Calculated properties

Mg₄CdZnS₆ (P2/m, No. 10) was studied in optB88-vdW, where its electron effective mass equals 0.30 electron masses.
Cs₃Sr₂UTe₆ (C2/m, No. 12) was studied in r²SCAN+rVV10, where its electron effective mass equals 4.70 electron masses.
delafossite CuCoO₂ (R3̄m, No. 166) was studied in r²SCAN+U, where its electron effective mass equals 0.85 electron masses.
Within r2SCAN meta-GGA, TlCuHfSe₃ (Cmcm, No. 63) is found to have an electron effective mass of 0.63 electron masses.
Within r2SCAN meta-GGA, Li₄Sc₃InS₈ (R3̄m, No. 166) is found to have an electron effective mass of 0.45 electron masses.
Rb₃YTa₂O₈ (P3̄m1, No. 164) was studied in r2SCAN meta-GGA, where its electron effective mass equals 0.51 electron masses.
In₂PaCl₆ (P2₁/c, No. 14) was studied in r²SCAN+rVV10, where its electron effective mass equals 32.00 electron masses.
RbNa₂NbO₄ (I4̄2m, No. 121) was studied in r2SCAN meta-GGA, where its electron effective mass equals 0.67 electron masses.
Within r2SCAN meta-GGA, Ca₂MnN₃ (Cmce, No. 64) is found to have an electron effective mass of 1.60 electron masses.
Within r²SCAN+rVV10, C₁₂H₁₀BiCl₃N₂ (P1̄, No. 2) is found to have an electron effective mass of 3.60 electron masses.
TlHPbF₆ (P1, No. 1) was studied in r2SCAN meta-GGA, where its electron effective mass equals 0.78 electron masses.
Within r²SCAN-L, MgCdZn2Te4 (R3m) is found to have an electron effective mass of 0.12 electron masses.
Ca₂MnO₃ (Immm, No. 71) (uniaxial strain ∥ [010]: +1.2%) was studied in r2SCAN meta-GGA, where its electron effective mass equals 1.03 electron masses.
KNpV₂O₈ (C2/m, No. 12) was studied in r2SCAN meta-GGA, where its electron effective mass equals 1.90 electron masses.
Within optPBE-vdW, CsMgAgSe2 (Cmme) is found to have an electron effective mass of 0.32 electron masses.
Within DFT-LDA, Sr₄SSe₃ (P4/mmm, No. 123) (remark: doubtful) is found to have an electron effective mass of 0.37 electron masses.